When CaSO3 (calcium sulfite) [No. 11] is calculated with r2SCAN shifted to the HSE06 gap, the long-wavelength index of refraction is 1.78, the electronic contribution to the dielectric constant is 3.18, the 589 nm refractive index is 1.80, the birefringence in the long-wavelength limit is 0.110, the birefringence (λ = 589 nm) is 0.116 and the Abbe no. is 51. We ran r²SCAN on BaCuErS3 [No. 63] and found that its √⟨u_a²⟩ of Cu at 298 K is 0.120 angstrom, its rms vibrational amplitude of Cu in the b direction at 298 K is 0.111 angstrom, its √⟨u_c²⟩ of Cu at 298 K is 0.103 angstrom, its √⟨u_a²⟩ of S at 298 K is 0.084 angstrom, its rms vibrational amplitude of S in the b direction at 298 K is 0.090 angstrom and its √⟨u_c²⟩ of S at 298 K is 0.089 angstrom. When Ca2AuGa4Al3 [P-4m2] is calculated with r²SCAN, the ρλ product along the least favorable axis is 76.4 ×10⁻¹⁶ Ω m². We ran r²SCAN on Al4RhRu3 (100) [No. 139] (6.3-Å-thick slab) and found that its E_surf is 2.43 J/m^2. We ran r²SCAN on Cd2Na3PaS6 [No. 12] and found that its mh* along b is 0.89 m0, its hole effective mass at 5 degrees from the crystallographic a direction is 1.1 m0 and its mh* (5° from c*) is 4.9 m0. When F on Se's site in BiIn2Se4 [P4/nnc] (in the growth that favours it most) is calculated with r2SCAN+rVV10 with HSE06 band edges, the formation energy with the Fermi level at midgap is 0.95 eV. When ilmenite cadmium metastannate [No. 148] is calculated with r²SCAN, the mean Cd Bader volume is 14.7 Å³, the mean Sn Bader volume is 10.3 Å³ and the mean O Bader volume is 13.4 Å³. We ran r2SCAN+rVV10 on CdGeRb2Te4 [No. 121] and found that its n(Ge 4p) per atom summed over filled states is 2.4, its n(Te 5s) per atom summed over filled states is 1.8, its DOS-weighted average of E − E_VBM over occupied Te 5s states is -10.15 eV, its n(Te 5p) per atom summed over filled states is 4.7 and its DOS-weighted average of E − E_VBM over occupied Te 5p states is -1.48 eV. We ran GGA-PBEsol on InAlPAs [Pmm2] (at 3 GPa) and found that its computed band gap Eg is 1.00 eV. We ran r2SCAN+rVV10 with HSE06 band edges on CaCN2(01-12)/SrTiO3(100) and found that its valence band offset (CaCN2 relative to SrTiO3) is 0.78 eV and its conduction band offset (CaCN2 relative to SrTiO3) is 2.30 eV. We ran r2SCAN, from the optical spectrum on BaC3F [No. 164] and found that its plasma frequency of the conduction electrons is 3.93 eV. We ran r²SCAN on Al8CuIr2 [No. 71] (remark: metallic, and in good metals electrons carry most of the heat) and found that its bulk-to-shear modulus ratio is 2.15, its longitudinal wave speed cL is 5.86 km/s, its speed of sound (transverse waves) is 3.14 km/s, its average sound velocity is 3.51 km/s, its Debye characteristic temperature is 424 K and its theoretical minimum κL is 1.1 W/(m K). We ran r2SCAN shifted to the HSE06 gap on AtGaO6Sr [No. 163] and found that its long-wavelength index of refraction is 1.94, its electronic contribution to the dielectric constant is 3.74, its 589 nm refractive index is 2.01, its birefringence in the long-wavelength limit is 0.090, its birefringence (λ = 589 nm) is 0.111 and its Abbe no. is 15. We ran r²SCAN on HgZnSe2 [Pna21] and found that its CBM effective mass is 0.05 m0. When CTe2V2 [No. 166] is calculated with r2SCAN+rVV10, the total magnetic moment per atom is 0.00 μB per atom. We ran r2SCAN+rVV10 on NdRb3S6Y2 [No. 12] and found that its distance between the nearest yttrium and sulfur atoms is 2.77 angstrom, its distance between the nearest neodymium and sulfur atoms is 2.85 angstrom and its distance between the nearest rubidium and sulfur atoms is 3.27 angstrom. When Ce2O2BrCl [P4mm] is calculated with r2SCAN+U, the μ_0M_s is 0.19 T. We ran r2SCAN with spin–orbit coupling on As2Cd2Sr [No. 164] (remark: The undoped crystal's own electrons and holes change the coefficient by 10 μV/K or more up to 10¹⁸ per cm³ at 900 K, and the second set's often at heavier doping and lower temperature too. Those values hang on the gap, and on giving electrons and holes the same relaxation time. r2SCAN usually makes a gap too narrow. HSE06 gives these bands a gap of 0.84 eV) and found that its S (undoped, τ ∝ 1/DOS, 600 K) is -521 uV/K and its S (undoped, τ ∝ 1/DOS, 900 K) is -357 uV/K. We ran r²SCAN on AcNi2 [No. 191] and found that its elongation of the equilibrium crystal habit is 1, its Wulff shape flatness is 1.05, its average surface energy γ_avg of the Wulff particle is 1.044 J/m^2, its nanoparticle formation energy (size 5 nm) is -0.035 eV atom⁻¹ and its sphericity (Wulff construction) is 0.91. When the (100) surface of Hf2Ni [Fd-3m] (no spin) is calculated with r²SCAN, the E_surf is 2.11 J/m^2. We ran r2SCAN with HSE06 band edges on a tellurium-site vacancy in BaO9TeW2 [No. 4] and found that its E(0/+) - E_VBM is 1.29 eV, its donor ionization energy (0/+) is 3.32 eV, its E(2-/0) - E_VBM is 2.08 eV, its E_CBM - E(2-/0) is 2.53 eV, its E(4-/2-) - E_VBM is 2.37 eV and its E_CBM - E(4-/2-) is 2.25 eV. We ran PBEsol+DMFT on AgBa4CuO8 [No. 65] and found that its largest local d moment surviving at long times in the paramagnet is 0.047 μB, its largest instantaneous d-shell magnetic moment is 0.863 μB and its quasiparticle mass enhancement factor m*/mb is 1.060. When GaNbTe3 [No. 5] is calculated with r2SCAN+rVV10 (remark: the magnetic order is undecided), the total magnetic moment per atom is 0.00 μB per atom. When Ge3Mn2O8 [No. 12] is calculated with r2SCAN+U, the bulk-to-shear modulus ratio is 2.90, the longitudinal wave speed cL is 6.67 km/s, the speed of sound (transverse waves) is 3.24 km/s, the average sound velocity is 3.64 km/s, the Debye characteristic temperature is 491 K and the theoretical minimum κL is 1.5 W/(m K).